Computed values

Calculations on Fe₄Ni (I4/mmm, no. 139) with PBE (remark: another spin order may be lower) yield a net magnetic moment per formula unit of 10.37 μB.
Calculations on YPuBr5 (P21/m) with r2SCAN+rVV10 yield a net magnetic moment of 6.00 μB per formula unit.
With r2SCAN+rVV10, we obtain for Cs₄AuI₃ (P4/mmm, no. 123) a total spin moment per formula unit of 0.00 μB.
Calculations on HoAu₄ (I4/m, no. 87) with r2SCAN (remark: 4f moments left out) yield a total magnetic moment per formula unit of 0.00 μB.
With r2SCAN, we obtain for Na₂TiV₂S₆ (C2/m, no. 12) a magnetic moment of 4.00 μB/formula unit.
Calculations on fluorite-type CrO2 (Fm-3m) with HSE06 (remark: another spin order may be lower) yield a magnetic moment of 2.00 μB/formula unit.
Calculations on Mn(OH)F2 (Imm2) with r2SCAN+U+rVV10 yield a total spin moment of 0.00 μB/formula unit.
Calculations on TmHg (Pm-3m) with PBE+D3+U (remark: other calculations of this phase find no net moment) yield a total magnetic moment per formula unit of 1.44 μB.
With r2SCAN+rVV10, we obtain for Sr₂PaSe₄ (Pbam, no. 55) a total magnetic moment of 0.00 μB per formula unit.
With vdW-DF3-opt2, we obtain for L12 CoPt₃ a net magnetic moment of 2.8 μB per formula unit.
Calculations on Sr₃Re₂O₉ (R3̄m, no. 166) with PBE yield a magnetic moment per formula unit of 0.00 μB.
Calculations on YBO₃ (C222₁, no. 20) with r2SCAN yield a net moment of 0.00 μB per formula unit.
With r2SCAN, we obtain for NiRh₂Pt (I4/mmm, no. 139) a magnetic moment of 2.3 μB/formula unit.
Calculations on Li₂NiZrO₄ (P4/mmm, no. 123) with PBE yield a total magnetic moment of 0.00 μB per formula unit.
Calculations on ZrCl₃ (P6₃/mcm, no. 193) with optB86b-vdW yield a total spin moment of 0.00 μB per formula unit.
With r2SCAN, we obtain for MgZnSe₂ (I4̄2d, no. 122) a net moment of 0.00 μB per formula unit.
With r2SCAN, we obtain for LiTaNb₂N₄ (Pbcn, no. 60) a net moment per formula unit of 0.00 μB.
With PBE, we obtain for TaMn (Pm3̄m, no. 221) a magnetic moment of 0.00 μB per formula unit.
With r2SCAN+rVV10, we obtain for Tl5(HPO3)(PO4) (P1) a total spin moment per formula unit of 0.00 μB.
With r2SCAN+rVV10, we obtain for KBiO2 (Fdd2) a total spin moment per formula unit of 0.00 μB.
With r2SCAN, we obtain for K₃NaRu₂O₈ (C2/c, no. 15) a total spin moment of 0.00 μB/formula unit.
Calculations on BaGa3Al2 (I4/mmm) with r2SCAN yield a magnetic moment of 0.00 μB/formula unit.
Calculations on EuNi₂B₆ (Cmmm, no. 65) with PBE yield a magnetic moment per formula unit of 6.27 μB.
With rVV10, we obtain for HfVS2Se2 (C2/m) (remark: another spin order may be lower) a total spin moment of 1.04 μB/formula unit.